* Cr3Cu2MnSe8 (R-3m), at a temperature of 600 K: r2SCAN (remark: metallic, and in good metals electrons carry most of the heat; the lattice part leaves out scattering by electrons, so may be too high) lattice component of thermal conductivity (κl) 4.9 W m-1 K-1, lattice thermal conductivity κl in the absence of isotopic disorder 4.9 W m-1 K-1, lattice thermal conductivity at a crystallite size of 100 nm 3.1 W m-1 K-1, lattice thermal diffusivity αL 2.4 mm²/s, constant-volume volumetric heat capacity ρc_v 2.04 MJ/(m³ K), heat-capacity-weighted anharmonic phonon linewidth as a percentage of frequency 1.7
* Cr3O8Zn2 (P6_3mc), at a temperature of 600 K: r2SCAN+U phononic part of the thermal conductivity for heat flow along the crystallographic a axis 4.6 W m-1 K-1, lattice contribution to the b-axis thermal conductivity 4.6 W m-1 K-1, κL,c 2.7 W m-1 K-1
* AlIn2MoO6 (R3), at a temperature of 300 K: r2SCAN+U phononic part of the thermal conductivity for heat flow along the crystallographic a axis 12 W m-1 K-1, lattice contribution to the b-axis thermal conductivity 12 W m-1 K-1, κL,c 11 W m-1 K-1
* SSc2Se2 (Immm), at a temperature of 600 K: r2SCAN lattice component of thermal conductivity (κl) 4.3 W m-1 K-1, lattice thermal conductivity κl in the absence of isotopic disorder 4.3 W m-1 K-1, lattice thermal conductivity at a crystallite size of 100 nm 3.1 W m-1 K-1, lattice thermal diffusivity αL 2.4 mm²/s, constant-volume volumetric heat capacity ρc_v 1.75 MJ/(m³ K), heat-capacity-weighted anharmonic phonon linewidth as a percentage of frequency 3.6
* AlMnNd3S7 (P6_3), at a temperature of 600 K: r2SCAN phononic part of the thermal conductivity for heat flow along the crystallographic a axis 0.93 W m-1 K-1, lattice contribution to the b-axis thermal conductivity 0.93 W m-1 K-1, κL,c 1.3 W m-1 K-1
* BaCuFO4P (P2_12_12_1), at a temperature of 600 K: r2SCAN phononic part of the thermal conductivity for heat flow along the crystallographic a axis 0.89 W m-1 K-1, lattice contribution to the b-axis thermal conductivity 1.3 W m-1 K-1, κL,c 1.2 W m-1 K-1
* GdOBr (gadolinium oxybromide) (P4/nmm), at a temperature of 600 K: r2SCAN+rVV10 lattice component of thermal conductivity (κl) 3.3 W m-1 K-1, lattice thermal conductivity κl in the absence of isotopic disorder 3.3 W m-1 K-1, lattice thermal conductivity at a crystallite size of 100 nm 2.8 W m-1 K-1, lattice thermal diffusivity αL 1.7 mm²/s, constant-volume volumetric heat capacity ρc_v 1.96 MJ/(m³ K), heat-capacity-weighted anharmonic phonon linewidth as a percentage of frequency 3.2
* Ba2Zn2SbAsF2 (P4mm), at 300 K: r2SCAN (remark: These force constants put the top of the spectrum at 286 cm⁻¹, where frozen waves give 309, so the fit is doubtful) lattice component of thermal conductivity (κl) 3.0 W m-1 K-1, lattice thermal conductivity κl in the absence of isotopic disorder 3.0 W m-1 K-1, lattice thermal conductivity at a crystallite size of 100 nm 2.2 W m-1 K-1, lattice thermal diffusivity αL 1.7 mm²/s, constant-volume volumetric heat capacity ρc_v 1.74 MJ/(m³ K), heat-capacity-weighted anharmonic phonon linewidth as a percentage of frequency 3.1
* groutite (manganese(III) oxyhydroxide), at a temperature of 300 K: r2SCAN+U lattice component of thermal conductivity (κl) 23 W m-1 K-1, lattice thermal conductivity κl in the absence of isotopic disorder 23 W m-1 K-1, lattice thermal conductivity at a crystallite size of 100 nm 14 W m-1 K-1, lattice thermal diffusivity αL 8.1 mm²/s, constant-volume volumetric heat capacity ρc_v 2.81 MJ/(m³ K), heat-capacity-weighted anharmonic phonon linewidth as a percentage of frequency 1.4
* Nb2Ru3Sn2 (R3m), at 600 K: r2SCAN phononic part of the thermal conductivity for heat flow along the crystallographic a axis 5.2 W m-1 K-1, lattice contribution to the b-axis thermal conductivity 5.2 W m-1 K-1, κL,c 4.9 W m-1 K-1
* Ca2O2S2Sn (C2/m), at a temperature of 600 K: r2SCAN phononic part of the thermal conductivity for heat flow along the crystallographic a axis 1.8 W m-1 K-1, lattice contribution to the b-axis thermal conductivity 2.4 W m-1 K-1, κL,c 1.7 W m-1 K-1
* Se4VY (P-1), at a temperature of 300 K: r2SCAN+rVV10 lattice component of thermal conductivity (κl) 1.6 W m-1 K-1, lattice thermal conductivity κl in the absence of isotopic disorder 1.6 W m-1 K-1, lattice thermal conductivity at a crystallite size of 100 nm 1.1 W m-1 K-1, lattice thermal diffusivity αL 1.1 mm²/s, constant-volume volumetric heat capacity ρc_v 1.40 MJ/(m³ K), heat-capacity-weighted anharmonic phonon linewidth as a percentage of frequency 2.1
* MgGeO3 (magnesium metagermanate) (P2_1/m), at a temperature of 300 K: r2SCAN+rVV10 lattice component of thermal conductivity (κl) 20 W m-1 K-1, lattice thermal conductivity κl in the absence of isotopic disorder 21 W m-1 K-1, lattice thermal conductivity at a crystallite size of 100 nm 13 W m-1 K-1, lattice thermal diffusivity αL 8.0 mm²/s, constant-volume volumetric heat capacity ρc_v 2.47 MJ/(m³ K), heat-capacity-weighted anharmonic phonon linewidth as a percentage of frequency 1.2
* NbO4V (P2/c), at a temperature of 300 K: r2SCAN+U lattice component of thermal conductivity (κl) 11 W m-1 K-1, lattice thermal conductivity κl in the absence of isotopic disorder 11 W m-1 K-1, lattice thermal conductivity at a crystallite size of 100 nm 7.3 W m-1 K-1, lattice thermal diffusivity αL 3.8 mm²/s, constant-volume volumetric heat capacity ρc_v 2.84 MJ/(m³ K), heat-capacity-weighted anharmonic phonon linewidth as a percentage of frequency 1.7
* BiAsSe (Pnma), at 600 K: r2SCAN+rVV10 lattice component of thermal conductivity (κl) 1.2 W m-1 K-1, lattice thermal conductivity κl in the absence of isotopic disorder 1.2 W m-1 K-1, lattice thermal conductivity at a crystallite size of 100 nm 0.98 W m-1 K-1, lattice thermal diffusivity αL 0.76 mm²/s, constant-volume volumetric heat capacity ρc_v 1.55 MJ/(m³ K), heat-capacity-weighted anharmonic phonon linewidth as a percentage of frequency 4.1
* InNbO4 (indium niobate) (Pnc2), at a temperature of 300 K: r2SCAN lattice component of thermal conductivity (κl) 8.7 W m-1 K-1, lattice thermal conductivity κl in the absence of isotopic disorder 8.7 W m-1 K-1, lattice thermal conductivity at a crystallite size of 100 nm 5.5 W m-1 K-1, lattice thermal diffusivity αL 3.4 mm²/s, constant-volume volumetric heat capacity ρc_v 2.60 MJ/(m³ K), heat-capacity-weighted anharmonic phonon linewidth as a percentage of frequency 1.7
* O12Se2TlV3 (P6_3), at a temperature of 600 K: r2SCAN+rVV10 phononic part of the thermal conductivity for heat flow along the crystallographic a axis 1.1 W m-1 K-1, lattice contribution to the b-axis thermal conductivity 1.1 W m-1 K-1, κL,c 0.51 W m-1 K-1
* ordered Rb2Mg0.5Cd0.5Pb (C2/m), at a temperature of 300 K: r2SCAN lattice component of thermal conductivity (κl) 0.50 W m-1 K-1, lattice thermal conductivity κl in the absence of isotopic disorder 0.50 W m-1 K-1, lattice thermal conductivity at a crystallite size of 100 nm 0.42 W m-1 K-1, lattice thermal diffusivity αL 0.53 mm²/s, constant-volume volumetric heat capacity ρc_v 0.94 MJ/(m³ K), heat-capacity-weighted anharmonic phonon linewidth as a percentage of frequency 3.6
* Ca2In2S5 (P-3m1), at 600 K: r2SCAN+rVV10 lattice component of thermal conductivity (κl) 3.4 W m-1 K-1, lattice thermal conductivity κl in the absence of isotopic disorder 3.5 W m-1 K-1, lattice thermal conductivity at a crystallite size of 100 nm 2.7 W m-1 K-1, lattice thermal diffusivity αL 2.1 mm²/s, constant-volume volumetric heat capacity ρc_v 1.62 MJ/(m³ K), heat-capacity-weighted anharmonic phonon linewidth as a percentage of frequency 2.8
* CdI2-type hafnium disulphide, at a temperature of 300 K: r2SCAN+rVV10 lattice component of thermal conductivity (κl) 14 W m-1 K-1, lattice thermal conductivity κl in the absence of isotopic disorder 14 W m-1 K-1, lattice thermal conductivity at a crystallite size of 100 nm 6.6 W m-1 K-1, lattice thermal diffusivity αL 8.2 mm²/s, constant-volume volumetric heat capacity ρc_v 1.67 MJ/(m³ K), heat-capacity-weighted anharmonic phonon linewidth as a percentage of frequency 2.8
* Ba3CaO9Ru2 (P-3m1), at a temperature of 300 K: r2SCAN phononic part of the thermal conductivity for heat flow along the crystallographic a axis 4.3 W m-1 K-1, lattice contribution to the b-axis thermal conductivity 4.3 W m-1 K-1, κL,c 3.7 W m-1 K-1
* Ca11Fe2N10 (Cm), at a temperature of 600 K: r2SCAN phononic part of the thermal conductivity for heat flow along the crystallographic a axis 2.3 W m-1 K-1, lattice contribution to the b-axis thermal conductivity 1.6 W m-1 K-1, κL,c 1.3 W m-1 K-1
* ZrS (P4/nmm), at 300 K: r2SCAN (remark: metallic, and in good metals electrons carry most of the heat; the lattice part leaves out scattering by electrons, so may be too high) phononic part of the thermal conductivity for heat flow along the crystallographic a axis 8.1 W m-1 K-1, lattice contribution to the b-axis thermal conductivity 8.1 W m-1 K-1, κL,c 1.8 W m-1 K-1
* BaFTe (C2/m), at a temperature of 300 K: r2SCAN+rVV10 phononic part of the thermal conductivity for heat flow along the crystallographic a axis 2.0 W m-1 K-1, lattice contribution to the b-axis thermal conductivity 2.3 W m-1 K-1, κL,c 1.2 W m-1 K-1
* Mn2NiO24P6Ti3 (R3), at a temperature of 300 K: r2SCAN+U lattice component of thermal conductivity (κl) 2.3 W m-1 K-1, lattice thermal conductivity κl in the absence of isotopic disorder 2.3 W m-1 K-1, lattice thermal conductivity at a crystallite size of 100 nm 1.8 W m-1 K-1, lattice thermal diffusivity αL 1.1 mm²/s, constant-volume volumetric heat capacity ρc_v 2.21 MJ/(m³ K), heat-capacity-weighted anharmonic phonon linewidth as a percentage of frequency 3.2
* Mg3Fe2O7 (Cmc21), at 300 K: r2SCAN+U phononic part of the thermal conductivity for heat flow along the crystallographic a axis 3.9 W m-1 K-1, lattice contribution to the b-axis thermal conductivity 3.9 W m-1 K-1, κL,c 3.8 W m-1 K-1
* Ca4F5N (Immm), at a temperature of 600 K: r2SCAN lattice component of thermal conductivity (κl) 2.4 W m-1 K-1, lattice thermal conductivity κl in the absence of isotopic disorder 2.4 W m-1 K-1, lattice thermal conductivity at a crystallite size of 100 nm 2.2 W m-1 K-1, lattice thermal diffusivity αL 0.90 mm²/s, constant-volume volumetric heat capacity ρc_v 2.68 MJ/(m³ K), heat-capacity-weighted anharmonic phonon linewidth as a percentage of frequency 6.7
* HfZrGe2O8 (I-4m2), at 600 K: r2SCAN lattice component of thermal conductivity (κl) 5.8 W m-1 K-1, lattice thermal conductivity κl in the absence of isotopic disorder 5.8 W m-1 K-1, lattice thermal conductivity at a crystallite size of 100 nm 4.5 W m-1 K-1, lattice thermal diffusivity αL 1.8 mm²/s, constant-volume volumetric heat capacity ρc_v 3.21 MJ/(m³ K), heat-capacity-weighted anharmonic phonon linewidth as a percentage of frequency 3.1
* Mn2ZrSnO6 (R3), at 300 K: r2SCAN+U lattice component of thermal conductivity (κl) 7.1 W m-1 K-1, lattice thermal conductivity κl in the absence of isotopic disorder 7.1 W m-1 K-1, lattice thermal conductivity at a crystallite size of 100 nm 4.4 W m-1 K-1, lattice thermal diffusivity αL 2.6 mm²/s, constant-volume volumetric heat capacity ρc_v 2.74 MJ/(m³ K), heat-capacity-weighted anharmonic phonon linewidth as a percentage of frequency 2.4
* NiGa2S4 (C2), at 600 K: r2SCAN lattice component of thermal conductivity (κl) 1.9 W m-1 K-1, lattice thermal conductivity κl in the absence of isotopic disorder 1.9 W m-1 K-1, lattice thermal conductivity at a crystallite size of 100 nm 1.5 W m-1 K-1, lattice thermal diffusivity αL 0.98 mm²/s, constant-volume volumetric heat capacity ρc_v 1.96 MJ/(m³ K), heat-capacity-weighted anharmonic phonon linewidth as a percentage of frequency 3.2
* Ag3NbS2Te2 (Cmm2), at a temperature of 300 K: r2SCAN+rVV10 lattice component of thermal conductivity (κl) 2.1 W m-1 K-1, lattice thermal conductivity κl in the absence of isotopic disorder 2.1 W m-1 K-1, lattice thermal conductivity at a crystallite size of 100 nm 1.1 W m-1 K-1, lattice thermal diffusivity αL 1.5 mm²/s, constant-volume volumetric heat capacity ρc_v 1.34 MJ/(m³ K), heat-capacity-weighted anharmonic phonon linewidth as a percentage of frequency 3.1
* AuMnO3 (P2_1/m), at a temperature of 600 K: r2SCAN+U lattice component of thermal conductivity (κl) 11 W m-1 K-1, lattice thermal conductivity κl in the absence of isotopic disorder 11 W m-1 K-1, lattice thermal conductivity at a crystallite size of 100 nm 7.5 W m-1 K-1, lattice thermal diffusivity αL 3.7 mm²/s, constant-volume volumetric heat capacity ρc_v 2.93 MJ/(m³ K), heat-capacity-weighted anharmonic phonon linewidth as a percentage of frequency 2.0